{"formula": "Na₃InO₃", "sg": "P1̄", "xc": "HSE06", "unit-cell volume [Å³]": 223.2, "number of atoms in the cell": 14, "volume per atom [Å³]": 15.94}
{"formula": "Mg2ScPd", "sg": "F-43m", "xc": "AM05+SOC", "conventional cell volume (16 atoms) [Å³]": 296.4}
{"formula": "Cs₃CoH₆", "sg": "Fm3̄m", "xc": "PBEsol", "volume of the conventional unit cell (Z = 4) [Å³]": 672.9, "volume per atom [Å³]": 16.82}
{"formula": "P2S3", "sg": "P-1", "xc": "r2SCAN+D3(BJ)", "conventional cell volume [Å³]": 459.8, "number of formula units Z": 4}
{"formula": "LaBiNb2O8", "sg": "C2", "xc": "r2SCAN+rVV10", "cell volume (24 atoms) [Å³]": 318.0}
{"formula": "TaPt8", "sg": "I4/mmm", "xc": "HSE06", "conventional cell volume [Å³]": 275.0, "number of formula units Z": 2}
{"formula": "NdBiO₂Br₂", "sg": "P4mm", "xc": "r2SCAN+D4", "volume of the unit cell [Å³]": 124.9, "number of atoms in the cell": 6, "volume per atom [Å³]": 20.82}
{"formula": "TaNb3C4", "sg": "Cmmm", "xc": "r2SCAN", "cell volume V [Å³]": 179.5, "number of formula units Z": 2}